[HSE06] Ge/Si(110) heterojunction with Bi on an interfacial Ge or Si site, 1.59×10¹⁴ per cm²: energy difference ΔE for Si-site substitution in bulk-like Si, measured from the main interface site = 0.02 eV, energy change on moving the impurity from the main interface site to a substitutional site in the first germanium atomic layer = 0.04 eV, energy at the substitutional site in the second Ge atomic layer relative to the main interface site = 0.00 eV, energy difference ΔE for Ge-site substitution in bulk-like Ge, measured from the main interface site = -0.03 eV
[r²SCAN] Te in place of Ge or Si at the interface of Ge on Si0.25Ge0.75(001), 1.59×10¹⁴ per cm² (remark: the alloy is an ordered stand-in): energy change on moving the impurity from the main interface site to a substitutional site in the first germanium atomic layer = 0.03 eV, energy at the substitutional site in the second Ge atomic layer relative to the main interface site = 0.33 eV, energy difference ΔE for Ge-site substitution in bulk-like Ge, measured from the main interface site = 0.05 eV
[HSE06] Sb_Ge substitutional impurity at the PtGe₂(100)∥Ge(001) interface, 1.55×10¹⁴ per cm² (remark: the contact is strongly strained; a lone dopant may differ; an idealized interface; the same calculation in r2SCAN failed its lab check): energy difference ΔE for Ge-site substitution in bulk-like Ge, measured from the main interface site = 1.37 eV, substitutional impurity energy in the third atomic plane of germanium, referenced to the principal interface site = 0.57 eV, energy change on moving the impurity from the main interface site to a substitutional site in the first germanium atomic layer = 0.00 eV, E_rel (Ge site, PtGe₂ interior, main interface site = 0) = 0.72 eV
[HSE06] Cl as an interstitial at the interface of PtSi(110) on Si0.5Ge0.5(111), 1.25×10¹⁴ per cm² (remark: a lone dopant may differ; an idealized interface; the same calculation in r2SCAN failed its lab check): energy of the interstitial configuration in the interior of the Si₀.₅Ge₀.₅ layer, measured from the primary interface site = 2.61 eV, relative energy of the interface interstitial (main interface site as zero) = 0.00 eV, energy of the interstitial configuration in the interior of the PtSi layer, measured from the primary interface site = 5.19 eV